Calculated properties

- MgAs₄ (P4₁2₁2), Vac_Mg defect: r2SCAN with HSE06 band edges (remark: further charges may be stable) number of unpaired electrons per defect of charge 0 0.00, number of unpaired electrons per defect of charge -1 1, number of unpaired electrons per defect of charge -2 0.00
- chalcopyrite MgGeSb₂, Mg_Ge defect: r2SCAN+rVV10 with HSE06 band edges (remark: further charges may be stable) number of unpaired electrons per defect of charge -1 1, number of unpaired electrons per defect of charge -2 0.00
- Lu₂Sn₂O₇ (lutetium stannate) (Fd-3m), Vac_Sn defect: r2SCAN with HSE06 band edges number of unpaired electrons per defect of charge +4 2, number of unpaired electrons per defect of charge +3 1, number of unpaired electrons per defect of charge +2 0.00, number of unpaired electrons per defect of charge +1 1, number of unpaired electrons per defect of charge 0 0.00, number of unpaired electrons per defect of charge -1 1
- GaLu₅S₉ (P-1), Ga_S defect, lattice site 2i, frac. coords [0.35, 0.68, 0.28]: r2SCAN with HSE06 band edges number of unpaired electrons per defect of charge +3 0.00, number of unpaired electrons per defect of charge +2 1, number of unpaired electrons per defect of charge +1 0.00, number of unpaired electrons per defect of charge 0 1, number of unpaired electrons per defect of charge -1 2
- Al₂C₃N₆ (R-3c), Al_N defect: r2SCAN with HSE06 band edges (remark: further charges may be stable) number of unpaired electrons per defect of charge +4 0.00, number of unpaired electrons per defect of charge +3 1, number of unpaired electrons per defect of charge +2 0.00, number of unpaired electrons per defect of charge +1 1, number of unpaired electrons per defect of charge 0 0.00
- barite (barium sulfate), F_O defect, 4c lattice site at (0.19, 0.25, 0.55) in reduced coordinates: r2SCAN with HSE06 band edges number of unpaired electrons per defect of charge +1 0.00, number of unpaired electrons per defect of charge 0 1, number of unpaired electrons per defect of charge -1 0.00
- antifluorite K2PtCl6 (Fm-3m), Ba on K's site: r2SCAN+rVV10 with HSE06 band edges (remark: further charges may be stable) number of unpaired electrons per defect of charge +1 0.00, number of unpaired electrons per defect of charge 0 1
- chalcopyrite CuBSe2 (I-42d), Se vacancy: r2SCAN with HSE06 band edges (remark: further charges may be stable) number of unpaired electrons per defect of charge +2 0.00, number of unpaired electrons per defect of charge 0 0.00, number of unpaired electrons per defect of charge -1 1
- Na₃SbO₃ (I-43m), F_O defect: r2SCAN with HSE06 band edges number of unpaired electrons per defect of charge +1 0.00, number of unpaired electrons per defect of charge 0 1, number of unpaired electrons per defect of charge -1 0.00
- Cs2SO4 (Pnma), Ba on Cs's site, site 4c at 0.01 0.25 0.2: r2SCAN with HSE06 band edges (remark: further charges may be stable) number of unpaired electrons per defect of charge +1 0.00, number of unpaired electrons per defect of charge 0 1
- Sr3Al2As4 (C2/c), C on As's site, site 8f at 0.16 0.08 0.57: r2SCAN+rVV10 with HSE06 band edges (remark: further charges may be stable) number of unpaired electrons per defect of charge 0 1, number of unpaired electrons per defect of charge -1 0.00
- SmSeO₃Cl (Pnma), Hᵢ defect: r2SCAN with HSE06 band edges number of unpaired electrons per defect of charge +1 0.00, number of unpaired electrons per defect of charge 0 1, number of unpaired electrons per defect of charge -1 0.00